Computed values

* BiGaTeO$_6$(0001) surface [P312, trigonal], a half layer of Bi termination above 3 O, from the bulk band edges: HSE06 E$_{vac}$ − E$_{VBM}$ 5.79 eV
* Sr$_3$SSe$_2$(010) surface [Immm, orthorhombic], 9.2 Å thick: rSCAN E$_{vac}$ − E$_{VBM}$ 4.74 eV
* bismuth disulfide(31$\bar{2}$) surface [C2/m, monoclinic], S termination above S and S, from the bulk band edges: r2SCAN+rVV10 E$_{vac}$ − E$_{VBM}$ 5.27 eV
* AgCuS [Pnma], (010) surface, ending in AgCuS over AgCuS, from the bulk band edges: HSE06 E$_{vac}$ − E$_{VBM}$ 5.59 eV
* CoI3 [R-3], sheet, 2 layers: r2SCAN+rVV10 E$_{vac}$ − E$_{VBM}$ 5.74 eV
* lithium orthoplumbate(110) surface [Cmcm, orthorhombic], Li termination above 2 Li, from the bulk band edges: r2SCAN E$_{vac}$ − E$_{VBM}$ 5.37 eV
* GeSi$_{15}$(21$\bar{1}$) surface [P$\bar{1}$, triclinic], GeSi$_{15}$ termination above GeSi$_{15}$, from the bulk band edges: r2SCAN E$_{vac}$ − E$_{VBM}$ 5.11 eV
* Mg2C3 [Pnnm], (110) surface, ending in Mg over C, from the bulk band edges: r2SCAN E$_{vac}$ − E$_{VBM}$ 3.38 eV